DFT results

Task: estimate the r2SCAN, from the Fermi surface result for spinel CuIr2S4.
Answer: average plasma frequency 2.28 eV

Task: estimate the r2SCAN, from the Fermi surface result for AuZn2 in Pnma.
Answer: average plasma frequency 7.69 eV

Q: What does r2SCAN, from the Fermi surface give for Ni3Zn2Ga in P-3m1?
A: The average plasma frequency is 6.49 eV.